Calculated properties

## K3PrS3 in R3c
r2SCAN meta-GGA results
cell volume V (hexagonal axes, 42 atoms): 1173 Å³
volume per atom: 27.92 Å³